According to r²SCAN with spin–orbit coupling, monoclinic strontium bismuth gallium oxide (SrBiGaO5) (C2/c) has a VB spin splitting of 0.00 meV, a valence-band linear Rashba/Dresselhaus spin-splitting coefficient of 0.00 eV Å, a CB spin splitting of 0.00 meV and a conduction-band spin-splitting constant α of 0.00 eV Å. At the r²SCAN with spin–orbit coupling level, triclinic C9H7FO (P-1) shows a VB spin splitting of 0.00 meV, a valence-band linear Rashba/Dresselhaus spin-splitting coefficient of 0.00 eV Å, a CB spin splitting of 0.00 meV and a conduction-band spin-splitting constant α of 0.00 eV Å. At the r²SCAN with spin–orbit coupling level, monoclinic SrK2P2O7 (P2_1/c) shows a VB spin splitting of 0.00 meV, a valence-band linear Rashba/Dresselhaus spin-splitting coefficient of 0.00 eV Å, a CB spin splitting of 0.00 meV and a conduction-band spin-splitting constant α of 0.00 eV Å. According to r²SCAN with spin–orbit coupling, triclinic SnRbSe2S (P-1) has a VB spin splitting of 0.00 meV, a valence-band linear Rashba/Dresselhaus spin-splitting coefficient of 0.00 eV Å, a CB spin splitting of 0.00 meV and a conduction-band spin-splitting constant α of 0.00 eV Å. At the r²SCAN with spin–orbit coupling level, AgPbCuO4 (Imma) shows a VB spin splitting of 0.00 meV, a valence-band linear Rashba/Dresselhaus spin-splitting coefficient of 0.00 eV Å, a CB spin splitting of 0.00 meV and a conduction-band spin-splitting constant α of 0.00 eV Å. According to r²SCAN with spin–orbit coupling, tetragonal Cs-Rb-Au compound Cs2RbAu3 (P4/mmm) has a VB spin splitting of 0.00 meV, a valence-band linear Rashba/Dresselhaus spin-splitting coefficient of 0.00 eV Å, a CB spin splitting of 0.00 meV and a conduction-band spin-splitting constant α of 0.00 eV Å. At the r²SCAN with spin–orbit coupling level, B4H10 (P21/c) shows a VB spin splitting of 0.00 meV, a valence-band linear Rashba/Dresselhaus spin-splitting coefficient of 0.00 eV Å, a CB spin splitting of 0.00 meV and a conduction-band spin-splitting constant α of 0.00 eV Å. According to r²SCAN with spin–orbit coupling, monoclinic lead uranium vanadium oxide (PbUV2O9) (P2_1/c) has a VB spin splitting of 0.00 meV, a valence-band linear Rashba/Dresselhaus spin-splitting coefficient of 0.00 eV Å, a CB spin splitting of 0.00 meV and a conduction-band spin-splitting constant α of 0.00 eV Å. According to r²SCAN with spin–orbit coupling, orthorhombic silver scandium titanium sulfide (AgScTiS4) (Imma) has a VB spin splitting of 0.00 meV, a valence-band linear Rashba/Dresselhaus spin-splitting coefficient of 0.00 eV Å, a CB spin splitting of 0.00 meV and a conduction-band spin-splitting constant α of 0.00 eV Å. At the r²SCAN with spin–orbit coupling level, rhombohedral Ba9As4S15 (R3m) shows a VB spin splitting of 0.00 meV and a CB spin splitting of 1 meV. According to r²SCAN with spin–orbit coupling, C10H8CdCl2N2 (C2/c) has a VB spin splitting of 0.00 meV, a valence-band linear Rashba/Dresselhaus spin-splitting coefficient of 0.00 eV Å, a CB spin splitting of 0.00 meV and a conduction-band spin-splitting constant α of 0.00 eV Å. According to r²SCAN with spin–orbit coupling, monoclinic cesium lithium mercury bromide (CsLiHgBr4) (P2_1/m) has a VB spin splitting of 0.00 meV, a valence-band linear Rashba/Dresselhaus spin-splitting coefficient of 0.00 eV Å, a CB spin splitting of 0.00 meV and a conduction-band spin-splitting constant α of 0.00 eV Å. According to r²SCAN with spin–orbit coupling, monoclinic C12H12ClNO5 (P2_1) has a VB spin splitting of 1 meV and a CB spin splitting of 0.00 meV. According to r²SCAN with spin–orbit coupling, monoclinic RuAgO4F (C2/m) has a VB spin splitting of 0.00 meV, a valence-band linear Rashba/Dresselhaus spin-splitting coefficient of 0.00 eV Å, a CB spin splitting of 0.00 meV and a conduction-band spin-splitting constant α of 0.00 eV Å. According to r²SCAN with spin–orbit coupling, orthorhombic potassium zinc phosphide (K2Zn5P4) (Cmcm) has a VB spin splitting of 0.00 meV, a valence-band linear Rashba/Dresselhaus spin-splitting coefficient of 0.00 eV Å, a CB spin splitting of 0.00 meV and a conduction-band spin-splitting constant α of 0.00 eV Å. According to r²SCAN with spin–orbit coupling, CsAgAl2Br8 (P-3) has a VB spin splitting of 0.00 meV, a valence-band linear Rashba/Dresselhaus spin-splitting coefficient of 0.00 eV Å, a CB spin splitting of 0.00 meV and a conduction-band spin-splitting constant α of 0.00 eV Å. According to r²SCAN with spin–orbit coupling, monoclinic potassium yttrium scandium selenide (K3YSc2Se6) (C2/m) has a VB spin splitting of 0.00 meV, a valence-band linear Rashba/Dresselhaus spin-splitting coefficient of 0.00 eV Å, a CB spin splitting of 0.00 meV and a conduction-band spin-splitting constant α of 0.00 eV Å. According to r²SCAN with spin–orbit coupling, tetragonal cadmium zirconium fluoride (Cd2ZrF8) (I-42m) has a VB spin splitting of 2 meV and a CB spin splitting of 0.00 meV. At the r²SCAN with spin–orbit coupling level, tetragonal rubidium magnesium zinc fluoride (Rb2MgZnF6) (P4/mmm) shows a VB spin splitting of 0.00 meV, a valence-band linear Rashba/Dresselhaus spin-splitting coefficient of 0.00 eV Å, a CB spin splitting of 0.00 meV and a conduction-band spin-splitting constant α of 0.00 eV Å. At the r²SCAN with spin–orbit coupling level, monoclinic rubidium silver selenide (RbAg3Se2) (C2/m) shows a VB spin splitting of 0.00 meV, a valence-band linear Rashba/Dresselhaus spin-splitting coefficient of 0.00 eV Å, a CB spin splitting of 0.00 meV and a conduction-band spin-splitting constant α of 0.00 eV Å. At the r²SCAN with spin–orbit coupling level, tetragonal cesium tin bromide (Cs3Sn2Br7) (I4/mmm) shows a VB spin splitting of 0.00 meV, a valence-band linear Rashba/Dresselhaus spin-splitting coefficient of 0.00 eV Å, a CB spin splitting of 0.00 meV and a conduction-band spin-splitting constant α of 0.00 eV Å. According to r²SCAN with spin–orbit coupling, rhombohedral cesium rubidium fluoride (Cs5Rb3F8) (R-3m) has a VB spin splitting of 0.00 meV, a valence-band linear Rashba/Dresselhaus spin-splitting coefficient of 0.00 eV Å, a CB spin splitting of 0.00 meV and a conduction-band spin-splitting constant α of 0.00 eV Å. According to r²SCAN with spin–orbit coupling, orthorhombic GeTe2 (Fdd2) has a VB spin splitting of 0.00 meV, a valence-band linear Rashba/Dresselhaus spin-splitting coefficient of 0.11 eV Å and a CB spin splitting of 14 meV. At the r²SCAN with spin–orbit coupling level, Li3VO4·8H2O (Pc) shows a VB spin splitting of 0.00 meV and a CB spin splitting of 0.00 meV. At the r²SCAN with spin–orbit coupling level, ZnCo2O4 (Fd-3m) shows a VB spin splitting of 0.00 meV, a valence-band linear Rashba/Dresselhaus spin-splitting coefficient of 0.00 eV Å, a CB spin splitting of 0.00 meV and a conduction-band spin-splitting constant α of 0.00 eV Å. According to r²SCAN with spin–orbit coupling, triclinic C12H12F6N4Si (P-1) has a VB spin splitting of 0.00 meV, a valence-band linear Rashba/Dresselhaus spin-splitting coefficient of 0.00 eV Å, a CB spin splitting of 0.00 meV and a conduction-band spin-splitting constant α of 0.00 eV Å. According to r²SCAN with spin–orbit coupling, monoclinic C7H12AlBCl6N2 (P2_1) has a VB spin splitting of 3 meV and a CB spin splitting of 0.00 meV. According to r²SCAN with spin–orbit coupling, orthorhombic InNaOS (Pmc2_1) has a VB spin splitting of 0.00 meV and a CB spin splitting of 0.00 meV. At the r²SCAN with spin–orbit coupling level, C9H12BNO4 (P21) shows a VB spin splitting of 0.00 meV and a CB spin splitting of 0.00 meV. According to r²SCAN with spin–orbit coupling, tetragonal lanthanum palladium oxide (La2PdO2) (I4/mmm) has a VB spin splitting of 0.00 meV, a valence-band linear Rashba/Dresselhaus spin-splitting coefficient of 0.00 eV Å, a CB spin splitting of 0.00 meV and a conduction-band spin-splitting constant α of 0.00 eV Å. At the r²SCAN with spin–orbit coupling level, C34H22N2S6 (P-1) shows a VB spin splitting of 0.00 meV, a valence-band linear Rashba/Dresselhaus spin-splitting coefficient of 0.00 eV Å, a CB spin splitting of 0.00 meV and a conduction-band spin-splitting constant α of 0.00 eV Å. According to r²SCAN with spin–orbit coupling, monoclinic ThSO7Te (P2_1/c) has a VB spin splitting of 0.00 meV, a valence-band linear Rashba/Dresselhaus spin-splitting coefficient of 0.00 eV Å, a CB spin splitting of 0.00 meV and a conduction-band spin-splitting constant α of 0.00 eV Å.